DFT results

| Formula | Case | Functional | Surface energy [J/m²] |
|---|---|---|---|
| β-tin-type indium monoantimonide | (1 0 0) facet, thickness t = 11.6 Å | DFT (LDA) | 0.57 |